Within r2SCAN, HfTa2Nb3 [P4/mmm] is found to have a conventional cell volume of 112.1 Å³, a number of formula units Z of 1 and a volume per atom of 18.69 Å³.
triclinic KPS (K2S2O8) [P-1, no. 2] was studied in r2SCAN, where its conventional cell volume equals 181.6 Å³ and its number of formula units Z equals 1.